First-principles data

| formula | symmetry | case | method | remark | result |
|---|---|---|---|---|---|
| monoclinic CaIn$_2$Sn$_6$ | C2/m | - | r²SCAN | - | real permittivity ε′ at 633 nm -30; imaginary dielectric function ε$_2$(633 nm) 28 |
| YCu5Al | Pnma | - | r²SCAN | - | formation energy per atom -0.28 eV atom⁻¹ |
| monoclinic Na$_3$Sc$_2$PuSe$_6$ | C2/m | - | r²SCAN | - | nearest-neighbour Sc–Se distance 2.74 Å; nearest-neighbour Pu–Se distance 2.90 Å; nearest-neighbour Na–Se distance 2.92 Å |
| Cu2C3S3 | P-1 | - | r2SCAN + spin-orbit coupling | The undoped crystal's own electrons and holes change the coefficient by 10 μV/K or more up to 10²¹ per cm³ at 300 K, up to 10²¹ at 600 K and up to 10²¹ at 900 K, and the second set's often at heavier doping and lower temperature too. Those values, of which some even have their sign reversed, hang on the overlap, and on giving electrons and holes the same relaxation time. r2SCAN can close a real gap. HSE06 gives these bands no gap | undoped electrical conductivity over relaxation time at 300 K 60 ×10¹⁸ per Ω m s; undoped electrical conductivity over relaxation time at 600 K 61 ×10¹⁸ per Ω m s; undoped electrical conductivity over relaxation time at 900 K 65 ×10¹⁸ per Ω m s |
| monoclinic BiSbAlS$_4$Br | Cm | (001)-plane biaxial strain: -2.4% | MACE-MPA-0+D3(BJ) (machine-learned potential) | - | minimum optical phonon frequency ω$_{min}$ at the Γ point (imaginary modes negative) 51.39 1/cm |
| hexagonal Au$_3$Ag$_2$In | P$\bar{6}$m2 | strained +0.75% in shear between [11$\bar{2}$0] and [0001] | GGA-PBEsol | - | minimum optical phonon frequency ω$_{min}$ at the Γ point (imaginary modes negative) 32.02 1/cm |
| TiAl3 on GaAs(110) | - | - | r²SCAN | - | interfacial energy σ 0.99 J/m2 |
| tetragonal Ba$_2$ZnGe$_2$OS$_6$ | P$\bar{4}$2$_1$m | - | r²SCAN | - | average on-site force constant of Ba 76 N/m; average on-site force constant of Zn 102 N/m; average on-site force constant of Ge 309 N/m; average on-site force constant of O 196 N/m; average on-site force constant of S 130 N/m |
| TiBr2Cl | Ama2 | - | HSE | - | calculated band gap 0.00 eV |
| triclinic C$_6$H$_8$BaO$_{10}$S$_2$ | P$\bar{1}$ | - | r2SCAN+rVV10 | - | density-of-states mass of conduction electrons 10 m_e; effective conduction band density of states (300 K) 8.2e+20 cm⁻³; energy separation to the next conduction band 0.29 eV; effective hole mass 13 m_e; valence-band density-of-states effective mass 9.6 m_e; valence-band effective DOS at 300 K 7.5e+20 cm⁻³ |
| orthorhombic ZnSbP | I2$_1$2$_1$2$_1$ | - | r²SCAN | - | formation energy per atom -0.07 eV atom⁻¹ |
| La2CuPtO6 | C2/m | - | HSE | - | max abs(m) in Cu atomic spheres 0.74 Bohr magnetons |
| orthorhombic Tl$_3$AsS$_4$ | Pnma | calculated at 300 K | r2SCAN+rVV10 | - | upper cut-off frequency enclosing 50% of the integrated spectral thermal conductivity κ(ω) 17 1/cm; upper cut-off frequency enclosing 90% of the integrated spectral thermal conductivity κ(ω) 63 1/cm |
| orthorhombic Cm(CN$_2$)F | Cmcm | - | r2SCAN shifted to the HSE06 gap | - | refractive index along the a axis at 589 nm 1.94; real part of the refractive index for E ∥ b at 589 nm 2.42; RI at 589 nm (along c) 2.03 |
| orthorhombic NbV$_2$C | Cmcm | (010) surface plane, 4.4 Å slab | HSE | - | work function 3.84 eV |
| rhombohedral CuZn$_2$GaSe$_4$ | R3m | - | r²SCAN | - | F$_{vib}$ including zero-point energy at 50 K 25 meV/atom; F$_{vib}$ including zero-point energy at 100 K 20 meV/atom; F$_{vib}$ including zero-point energy at 200 K -4 meV/atom; F$_{vib}$ including zero-point energy at 298 K -39 meV/atom; F$_{vib}$ including zero-point energy at 600 K -190 meV/atom; F$_{vib}$ including zero-point energy at 1000 K -450 meV/atom |
| InAlPAs | Pmm2 | -1.5% uniaxial strain along [001] | r²SCAN | - | minimum optical phonon frequency ω$_{min}$ at the Γ point (imaginary modes negative) 50.31 1/cm |
| cubic Zn$_4$S$_3$O | P$\bar{4}$3m | - | r²SCAN | doubtful | direction-averaged lattice contribution to the thermal conductivity at 300 K 20.74 W/m-K; directionally averaged lattice thermal conductivity at 300 K without isotope scattering 21.79 W/m-K |
| SrAg4Si2 | Cmmm | - | r²SCAN | - | color coordinate L* 77; a* value 0.00; b* (CIELAB color) 2; chroma C* 2 |
| monoclinic PtTe$_5$ | C2/m | - | r2SCAN+rVV10 | - | nearest-neighbour Pt–Te distance 2.71 Å; closest Te–Te contact distance 2.99 Å |
| monoclinic La$_3$In$_3$Al | C2/m | - | r²SCAN | - | formation energy per atom -0.62 eV atom⁻¹ |
| triclinic Ba$_2$(C$_3$O$_3$N$_3$)(OCN) | P$\bar{1}$ | holes in the valence band | HSE06 + spin-orbit coupling | The holes are so heavy that they may hop rather than move in bands, which the calculation assumes | Seebeck coefficient at 600 K and a carrier concentration of 1e+18 cm⁻³ 779 μV/K; Seebeck coefficient at 600 K and a carrier concentration of 1e+19 cm⁻³ 581 μV/K; Seebeck coefficient at 600 K and a carrier concentration of 1e+20 cm⁻³ 382 μV/K; Seebeck coefficient at 600 K and a carrier concentration of 1e+21 cm⁻³ 182 μV/K |
| triclinic Pb$_7$SnSe$_8$ | P$\bar{1}$ | neutral tin-on-selenium antisite defect (Sn$_{Se}$) (site 4 of 4), supercell size: 32 atoms, reference: pure elements | AM05 | doubtful: it includes the strain energy of another functional's geometry | formation energy E$_f$ 2.56 eV |
| tetragonal Sc$_5$P$_4$S | I4/mmm | - | HSE | - | density of states within about 0.2 eV of the Fermi energy 0.154 states/eV per atom |
| rhombohedral Ba$_2$Pd$_6$BiAs | R$\bar{3}$m | - | r²SCAN | - | C11 119 GPa; C12 59.4 GPa; C13 65.4 GPa; C33 89.8 GPa; C44 16.7 GPa; C14 -9.9 GPa |
| orthorhombic ThOs$_2$B$_2$ | Fddd | - | r²SCAN | - | B quadrupolar coupling constant C$_Q$ (absolute value) 1.16 MHz; highest B NQR frequency 0.649 MHz |
| tetragonal Ti$_{10}$PdSb$_5$ | I422 | - | r²SCAN | - | formation energy per atom -0.59 eV atom⁻¹ |
| C8H24InPSi2 | P-1 | - | r2SCAN+rVV10 | - | electric field gradient V$_{zz}$ at In -26.4 ×10²¹ V/m²; indium electric field gradient (EFG) asymmetry parameter 0.83; In quadrupolar coupling constant C$_Q$ (absolute value) 493 MHz; highest In NQR frequency 77.3 MHz; electric field gradient V$_{zz}$ at P 2.13 ×10²¹ V/m²; phosphorus electric field gradient (EFG) asymmetry parameter 0.97 |
| cubic Ni$_8$N | Fm$\bar{3}$m | - | GGA-PBEsol | - | electrical resistivity at 300 K 26.0 μΩ cm |
| monoclinic LiCe$_2$Cl$_6$ | P2$_1$/c | - | r2SCAN+U | - | m(Ce) 1.43 Bohr magnetons |
| rhombohedral Ba$_3$PbUS$_6$ | R$\bar{3}$c | - | r2SCAN+rVV10 shifted to the HSE06 gap | - | calculated onset energy in excess of the band gap E$_g$ 0.04 eV; direct optical absorption onset E$_{onset}$ at 10 μm⁻¹ 4.21 eV; linear absorption coefficient (direct transitions, 589 nm) 0.00 per μm; maximum theoretical PV efficiency for a 0.5-micrometer-thick absorber (direct absorption only) 7.9 % |
| 2H delafossite AgCoO$_2$ | - | holes in the valence band | r2SCAN+U + spin-orbit coupling | - | Seebeck coefficient at 600 K and a carrier concentration of 1e+18 cm⁻³ 876 μV/K; Seebeck coefficient at 600 K and a carrier concentration of 1e+19 cm⁻³ 678 μV/K; Seebeck coefficient at 600 K and a carrier concentration of 1e+20 cm⁻³ 480 μV/K; Seebeck coefficient at 600 K and a carrier concentration of 1e+21 cm⁻³ 280 μV/K |